First-principles data

We ran r²SCAN+rVV10 on BaTm2Se4 in Pnma and found that its square root of the a-axis mean-square displacement of Ba at 298 K is 0.097 angstrom, its RMS atomic displacement (Ba, b axis, 298 K) is 0.089 angstrom, its root mean square atomic displacement (Ba, ∥ c, 298 K) is 0.100 angstrom, its square root of the a-axis mean-square displacement of Tm at 298 K is 0.092 angstrom, its RMS atomic displacement (Tm, b axis, 298 K) is 0.084 angstrom and its root mean square atomic displacement (Tm, ∥ c, 298 K) is 0.088 angstrom.

We ran r²SCAN with HSE06 band edges on an O interstitial (O_i) in K3(SeO4)F in I4/mcm and found that its zero-phonon transition energy for hole capture by the q = -1 defect is 3.75 eV, its lattice relaxation energy for hole capture by the -1 charge state is 2.52 eV, its emission maximum assuming radiative hole capture by a center of charge -1 is 1.22 eV and its spectral width of the emission at room temperature (h⁺ capture, initial q = -1) is 0.88 eV.

When yttrium manganese chromium oxide (Y2MnCrO6) in P21/c is calculated with r²SCAN+U, the T_N is 90 K, the T_MF is 223 K, the paramagnetic Curie temperature θ_p is 122 K and the magnon energy bandwidth is 62 meV.

We ran r²SCAN+rVV10 on Ag2In2Te3Se in C2 and found that its 4d orbital population per Ag atom (occupied states) is 9.9, its occupied Ag 4d band center relative to the valence band maximum is -3.73 eV, its 5s orbital population per In atom (occupied states) is 1.1, its occupied In 5s band center relative to the valence band maximum is -6.22 eV, its 5p orbital population per In atom (occupied states) is 1.7 and its 5s orbital population per Te atom (occupied states) is 1.7.

When orthorhombic perovskite rubidium niobate is calculated with r²SCAN, the CBM effective mass is 0.70 mₑ.

We ran r²SCAN+rVV10 on a (001)-oriented Ga4GeSb2Te surface in I-42m (outermost layer a half layer of Ga, subsurface GeTe, from the bulk band edges) and found that its surface electron affinity χ is 4.0 eV.

When intermetallic Hf2IrPd in Fm-3m is calculated with r²SCAN, the 5d orbital population per Hf atom (occupied states) is 2.9, the centroid of the occupied Hf 5d PDOS (E_F = 0) is -3.29 eV, the 5d orbital population per Ir atom (occupied states) is 7.9, the centroid of the occupied Ir 5d PDOS (E_F = 0) is -3.66 eV, the 4d orbital population per Pd atom (occupied states) is 9.2 and the centroid of the occupied Pd 4d PDOS (E_F = 0) is -4.12 eV.

When a Be-on-Ga antisite defect (BeGa) in copper beryllium gallium selenide (CuBeGaSe3) in Cm (in the growth that favours it most) is calculated with r²SCAN with HSE06 band edges, the defect formation energy with E_F halfway between the VBM and CBM is -0.43 eV.

When intermetallic HfZr3Co2 in Fmm2 is calculated with r²SCAN, the d ln M/d ln V is 5.00 and the bulk modulus (K) is 113 GPa.

When intermetallic Ni2Ag3 in R-3m is calculated with r²SCAN, the softest optical mode frequency at q = 0 (negative if unstable) is 50.50 cm⁻¹.

We ran r²SCAN on intermetallic Ba3Pd2Au4 in C2/m and found that its C46 is 3.2 GPa.

We ran r²SCAN+rVV10 on Hf5Te8 in C2/m and found that its average volume per atom is 28 Å3/atom.

We ran r²SCAN on calcium hydroxychloride in P63mc and found that its Pugh's ductility index (B/G) is 2.09, its longitudinal wave velocity is 5.58 km/s, its sound velocity v_T (shear mode) is 3.01 km/s, its mean acoustic wave velocity is 3.36 km/s, its θ_D is 399 K and its κ_min is 1.0 W m⁻¹ K⁻¹.

When migration of the Be interstitial in bixbyite indium oxide (doubly positive) is calculated with r²SCAN (remark: this method missed its lab check), the three-dimensional diffusion barrier is 1.65 eV.

When C2H6O6Zn in P21/c is calculated with r²SCAN+rVV10, the Pugh's ductility index (B/G) is 2.38, the longitudinal wave velocity is 4.61 km/s, the sound velocity v_T (shear mode) is 2.39 km/s, the mean acoustic wave velocity is 2.68 km/s, the θ_D is 381 K and the κ_min is 1.2 W m⁻¹ K⁻¹.

We ran r²SCAN on CaIrZn11 in C2/m and found that its ε_2 at 3 eV excluding the intraband (Drude) term is 14 and its ε_2 at 5 eV excluding the intraband (Drude) term is 5.8.

When SbAsF8 in P21/m is calculated with r²SCAN+rVV10, the unsigned quadrupole coupling constant (QCC) of As is 233 MHz and the highest pure quadrupole resonance frequency of arsenic is 132 MHz.

We ran r²SCAN+U on CuNi2(PO4)2 in P21/c and found that its V_zz at the Cu nucleus is -12.9 ×10²¹ V/m², its electric field gradient asymmetry η at the copper nucleus is 0.09, its unsigned quadrupole coupling constant (QCC) of Cu is 68.6 MHz, its highest pure quadrupole resonance frequency of copper is 34.3 MHz, its V_zz at the Ni nucleus is 5.42 ×10²¹ V/m² and its electric field gradient asymmetry η at the nickel nucleus is 0.35.

We ran HSE on CsHBr2 in I4/mcm and found that its theoretical band-gap energy is 5.8 eV.

When Cs3AsO4 in P63 (on the lattice of Tl3AsO4) is calculated with r²SCAN, the softest optical mode frequency at q = 0 (negative if unstable) is 49.79 cm⁻¹, the mean electronic dielectric constant ε_∞ is 2.998, the orientationally averaged refractive index in the long-wavelength limit is 1.732 and the refractive index difference n_e − n_o is 0.004.

We ran r²SCAN on yttrium zinc nitride (Y3ZnN) in Pnma and found that its minimum Y–N interatomic distance is 2.40 angstrom and its minimum Y–Zn interatomic distance is 2.86 angstrom.

We ran r²SCAN on Sc2Zn3Ge in Pmm2 and found that its ρλ along the worst axis is 20.1 ×10⁻¹⁶ Ω m² and its current spin polarization is -3 %.

We ran r²SCAN+rVV10 on CeS3 in P21/m and found that its m*_DOS,h is 6.0 mₑ, its effective density of states for holes at room temperature is 3.6e+20 per cm³ and its ΔE(VB1–VB2) is 0.01 eV.

We ran MACE-MPA-0 (machine-learned potential) on CaHf2Pt3 in P4/mmm and found that its softest optical mode frequency at q = 0 (negative if unstable) is 41.92 cm⁻¹.

When WO(AsO4) in C2/c is calculated with r²SCAN+U, the average volume per atom is 13 Å3/atom.

When indium titanium telluride (InTi4Te8) in R3m is calculated with r²SCAN+rVV10, the hull distance is 19 meV per atom, the atomisation energy per atom is 4.03 eV/atom, the volumetric mass density is 5.94 g/cm3 and the formation energy E_f calculated with spin–orbit coupling (SOC) is -0.762 eV/atom.

When RbLiU2Se5 in I4/mcm is calculated with r²SCAN+rVV10, the 4p orbital population per Rb atom (occupied states) is 6.0, the occupied Rb 4p band center relative to the valence band maximum is -10.86 eV, the 6d orbital population per U atom (occupied states) is 2.4, the 5f orbital population per U atom (occupied states) is 2.9, the occupied U 5f band center relative to the valence band maximum is -0.88 eV and the 4p orbital population per Se atom (occupied states) is 4.6.

When scandium niobium nitride (Sc2NbN3) in Pnma is calculated with r²SCAN, the 3d orbital population per Sc atom (occupied states) is 1.5, the centroid of the occupied Sc 3d PDOS (E_F = 0) is -4.24 eV, the 4d orbital population per Nb atom (occupied states) is 3.3, the centroid of the occupied Nb 4d PDOS (E_F = 0) is -4.22 eV, the 2p orbital population per N atom (occupied states) is 4.2 and the centroid of the occupied N 2p PDOS (E_F = 0) is -4.81 eV.

We ran HSE on migration of the Sb interstitial in zinc-blende aluminum arsenide in F-43m (singly negative) (remark: In r2SCAN a form with the displaced host atom further from the guest, or the host further rearranged, lies up to 0.6 eV below the lowest compact form) and found that its three-dimensional migration energy is 0.74 eV.

When GdRu2Ge2 in I4/mmm is calculated with r²SCAN, the ΔE_f is -0.7 eV/atom.

We ran r²SCAN on intermetallic Mg4Ir3Zn in I4/mmm and found that its 5d-projected local density of states at the Fermi level per eV per iridium atom is 0.30 and its 3d-projected local density of states at the Fermi level per eV per zinc atom is 0.004.

We ran HSE06+D3 on In3GaTeSe3 in R3m (-1.6% uniaxial strain along [11-20]) and found that its theoretical minimum direct band gap is 0.877 eV, its E_strain is 1.556 meV per atom and its σ (uniaxial, tension positive) is -0.996 GPa.